Task: estimate the r2SCAN+rVV10 result for Sr$_{2}$P$_{3}$ [P2$_{1}$/c].
Answer: electron mass (at 4° from [10−1]) 0.73 m_e, electron mass (at 28° from the normal to the bc plane) 0.88 m_e and electron mass (along b) 1.4 m_e

Task: estimate the r2SCAN+rVV10 result for C$_{11}$H$_{13}$NO [P2$_{1}$].
Answer: electron mass (along b) 4.5 m_e, electron mass (at 12° from a) 9.1 m_e and electron mass (at 12° from the normal to the ab plane) 41 m_e

Task: estimate the r2SCAN+rVV10 result for BaZrCl$_{6}$ [C2/c].
Answer: electron mass (at 3° from c) 2.2 m_e, electron mass (along b) 4.3 m_e and electron mass (at 3° from the normal to the bc plane) 33 m_e

Task: estimate the r2SCAN+rVV10 result for Tl$_{3}$YU$_{2}$Te$_{6}$ [C2/m].
Answer: electron mass (along b) 0.45 m_e, electron mass (along a) 0.46 m_e and electron mass (normal to the ab plane) 3.2 m_e

Q: What does DFT (r2SCAN) give for ZrTiNi$_{2}$Sn$_{2}$ [Pm]?
A: The electron mass (along b) is 0.71 m_e, the electron mass (at 7° from a) is 0.73 m_e and the electron mass (at 7° from the normal to the ab plane) is 0.75 m_e.

Task: estimate the DFT (r2SCAN) result for Na$_{2}$P$_{2}$S$_{6}$ [P2$_{1}$/m].
Answer: electron mass (along b) 1.7 m_e, electron mass (at 5° from [10−1]) 1.9 m_e and electron mass (at 22° from [101]) 23 m_e

Task: estimate the DFT (r2SCAN) result for KAlGe2O6 [C2/c].
Answer: electron mass (at 6° from c) 0.38 m_e, electron mass (at 6° from the normal to the bc plane) 0.50 m_e and electron mass (along b) 0.51 m_e

Q: What does r2SCAN+rVV10 give for FrLiCdPo$_{2}$ [I$\bar{4}$m2]?
A: The electron mass (in the ab plane) is 0.12 m_e and the electron mass (along c) is 0.10 m_e.

Task: estimate the DFT (r2SCAN) result for K$_{3}$Cu$_{2}$Cl$_{9}$ [P$\bar{3}$m1].
Answer: electron mass (in the ab plane) 0.69 m_e and electron mass (along c) 0.98 m_e

Q: What does r2SCAN+rVV10 give for Tl2BaThSe4 [P2/m]?
A: The electron mass (along b) is 0.64 m_e, the electron mass (at 4° from [101]) is 0.72 m_e and the electron mass (at 4° from [10−1]) is 6.6 m_e.

Task: estimate the r2SCAN+rVV10 result for Rb2TlCaCl5 [P4/mmm].
Answer: electron mass (in the ab plane) 0.47 m_e

Q: What does r2SCAN+rVV10 give for LiBa$_{2}$AgP$_{2}$ [P$\bar{6}$m2]?
A: The electron mass (in the ab plane) is 0.37 m_e and the electron mass (along c) is 1.6 m_e.

Task: estimate the r2SCAN+U result for BaCoO2Cl [Cmcm].
Answer: electron mass (along c) 0.84 m_e and electron mass (along a) 3.3 m_e

Task: estimate the DFT (r2SCAN) result for Rb$_{2}$Ti(BO$_{3}$)$_{2}$ [R$\bar{3}$m].
Answer: electron mass (in the ab plane) 1.3 m_e and electron mass (along c) 4.9 m_e

Task: estimate the r2SCAN+U result for Ba$_{2}$VOF$_{6}$ [Cc].
Answer: electron mass (along c) 1.2 m_e

Task: estimate the r2SCAN+rVV10 result for Cs3TbAc2Se6 [C2/m].
Answer: electron mass (along b) 0.48 m_e, electron mass (at 5° from the normal to the bc plane) 0.49 m_e and electron mass (at 5° from c) 0.59 m_e

Q: What does DFT (r2SCAN) give for Fr$_{3}$KTe$_{2}$O$_{8}$ [P$\bar{3}$m1]?
A: The electron mass (in the ab plane) is 0.56 m_e and the electron mass (along c) is 0.46 m_e.

Task: estimate the DFT (r2SCAN) result for Tl$_{2}$Ti$_{4}$O$_{9}$ [C2/m].
Answer: electron mass (along b) 0.98 m_e

Task: estimate the DFT (r2SCAN) result for SmSF [P4/nmm].
Answer: electron mass (in the ab plane) 0.31 m_e and electron mass (along c) 0.93 m_e

Q: What does DFT (r2SCAN) give for MgAl$_{6}$O$_{10}$ [Cm]?
A: The electron mass (along b) is 0.41 m_e, the electron mass (along a) is 0.41 m_e and the electron mass (normal to the ab plane) is 1.4 m_e.

Task: estimate the r2SCAN+rVV10 result for Cs3CeY2Te6 [C2/m].
Answer: electron mass (along a) 2.9 m_e, electron mass (along b) 3.0 m_e and electron mass (normal to the ab plane) 3.8 m_e

Q: What does r2SCAN+rVV10 give for KDy$_{2}$Cl$_{7}$ [P2$_{1}$/c]?
A: The electron mass (at 5° from the normal to the bc plane) is 1.5 m_e, the electron mass (along b) is 2.2 m_e and the electron mass (at 5° from c) is 3.4 m_e.

Task: estimate the r2SCAN+rVV10 result for C$_{7}$H$_{7}$Cl$_{2}$NO$_{2}$S [P$\bar{1}$].
Answer: electron mass (at 21° from [11−1]) 1.1 m_e, electron mass (at 25° from [1−11]) 1.8 m_e and electron mass (at 22° from [011]) 11 m_e

Q: What does r2SCAN+U give for CaFeO$_{2}$Br [C2/m]?
A: The electron mass (along a) is 27 m_e and the electron mass (along b) is 40 m_e.